Calculated properties

With r²SCAN, we obtain for Y4SbS2 (Cmcm) an energy above hull of 10 meV/atom, a cohesive energy of 5.27 eV/atom, a states at Fermi level of 0.32 per eV per atom, an unenhanced Sommerfeld coefficient of 5.32 mJ/(mol K²), a density of 5.18 g/cm³ and a formation energy with spin-orbit coupling of -1.711 eV/atom.

With r²SCAN, we obtain for the Y-Sc-Rh compound Y₄ScRh₅ (P4/mmm, tetragonal) an energy above hull of 18 meV/atom, a cohesive energy of 5.67 eV/atom, a states at Fermi level of 0.41 per eV per atom, an unenhanced Sommerfeld coefficient of 9.7 mJ/(mol K²) and a density of 7.90 g/cm³.

With r²SCAN, we obtain for the Fe-Rh compound FeRh₈ (I4/mmm, tetragonal) an energy above hull of 35 meV/atom, a cohesive energy of 5.38 eV/atom, a states at Fermi level of 1.24 per eV per atom, an unenhanced Sommerfeld coefficient of 26.28 mJ/(mol K²) and a density of 11.92 g/cm³.

With r²SCAN, we obtain for Y6PtCu2 (Immm) an energy above hull of 55 meV/atom, a cohesive energy of 4.63 eV/atom, a states at Fermi level of 0.86 per eV per atom, an unenhanced Sommerfeld coefficient of 18.18 mJ/(mol K²), a density of 6.37 g/cm³ and a formation energy with spin-orbit coupling of -0.386 eV/atom.

Calculations on Sc2Zn3Ge (Pmm2) with r²SCAN yield an energy above hull of 78 meV/atom, a cohesive energy of 3.22 eV/atom, a states at Fermi level of 0.58 per eV per atom, an unenhanced Sommerfeld coefficient of 8.22 mJ/(mol K²) and a density of 5.79 g/cm³.

Calculations on the Ca-Zn-Sn compound Ca₆Zn₂Sn (Immm, orthorhombic) with r²SCAN yield an energy above hull of 26 meV/atom, a cohesive energy of 2.42 eV/atom, a states at Fermi level of 0.51 per eV per atom, an unenhanced Sommerfeld coefficient of 10.71 mJ/(mol K²), a density of 2.94 g/cm³ and a formation energy with spin-orbit coupling of -0.344 eV/atom.

Calculations on Sc₂Mg₂Ir₄B (scandium magnesium iridium boride) (I4/mmm, tetragonal) with r²SCAN yield an energy above hull of 76 meV/atom, a cohesive energy of 5.87 eV/atom, a states at Fermi level of 0.24 per eV per atom, an unenhanced Sommerfeld coefficient of 4.95 mJ/(mol K²), a density of 11.17 g/cm³ and a formation energy with spin-orbit coupling of -0.721 eV/atom.

Calculations on AgV₄Se₈ (silver vanadium selenide) (C2/m, monoclinic) with r²SCAN yield an energy above hull of 5 meV/atom, a cohesive energy of 4.01 eV/atom, a states at Fermi level of 0.27 per eV per atom, an unenhanced Sommerfeld coefficient of 8.2 mJ/(mol K²) and a density of 5.60 g/cm³.

Calculations on SrCa2Ga2 (C2/m) with r²SCAN yield an energy above hull of 68 meV/atom, a cohesive energy of 2.71 eV/atom, a states at Fermi level of 0.56 per eV per atom, an unenhanced Sommerfeld coefficient of 6.60 mJ/(mol K²) and a density of 3.18 g/cm³.

With r²SCAN, we obtain for Ac2AgIrO8 (P-1) an energy above hull of 72 meV/atom, a cohesive energy of 5.13 eV/atom, a states at Fermi level of 0.08 per eV per atom, an unenhanced Sommerfeld coefficient of 2.3 mJ/(mol K²), a density of 8.59 g/cm³ and a formation energy with spin-orbit coupling of -1.826 eV/atom.

Calculations on the Zr-Ni-Rh compound Zr₂NiRh₅ (Pbam, orthorhombic) with r²SCAN yield an energy above hull of 6 meV/atom, a cohesive energy of 6.09 eV/atom, a states at Fermi level of 0.80 per eV per atom, an unenhanced Sommerfeld coefficient of 15.04 mJ/(mol K²) and a density of 10.58 g/cm³.

With r²SCAN, we obtain for ordered Hf₀.₅Ti₀.₅Rh (Fm-3m, cubic) an energy above hull of 88 meV/atom, a cohesive energy of 6.29 eV/atom, a states at Fermi level of 1.14 per eV per atom, an unenhanced Sommerfeld coefficient of 5.36 mJ/(mol K²), a density of 11.19 g/cm³ and a formation energy with spin-orbit coupling of -0.808 eV/atom.

Calculations on Mg4Pd15Sb (P4/mmm) with r²SCAN yield an energy above hull of 11 meV/atom, a cohesive energy of 4.00 eV/atom, a states at Fermi level of 0.77 per eV per atom, an unenhanced Sommerfeld coefficient of 36.2 mJ/(mol K²), a density of 9.79 g/cm³ and a formation energy with spin-orbit coupling of -0.449 eV/atom.

With r²SCAN, we obtain for Sc₃IrIn₃Ge₂ (scandium iridium indium germanide) (P-62m, hexagonal) an energy above hull of 42 meV/atom, a cohesive energy of 4.47 eV/atom, a states at Fermi level of 0.28 per eV per atom, an unenhanced Sommerfeld coefficient of 5.85 mJ/(mol K²), a density of 7.55 g/cm³ and a formation energy with spin-orbit coupling of -0.678 eV/atom.

With r²SCAN, we obtain for the Cu-Zn-Ga compound Cu₄Zn₂Ga₃ (C2/m, monoclinic) an energy above hull of 120 meV/atom, a cohesive energy of 3.01 eV/atom, a states at Fermi level of 0.27 per eV per atom, an unenhanced Sommerfeld coefficient of 5.67 mJ/(mol K²) and a density of 7.68 g/cm³.

With r²SCAN, we obtain for the Ni-Pt compound NiPt₅ (Cmmm, orthorhombic) an energy above hull of 44 meV/atom, a cohesive energy of 5.54 eV/atom, a states at Fermi level of 0.74 per eV per atom, an unenhanced Sommerfeld coefficient of 10.44 mJ/(mol K²), a density of 19.15 g/cm³ and a formation energy with spin-orbit coupling of -0.009 eV/atom.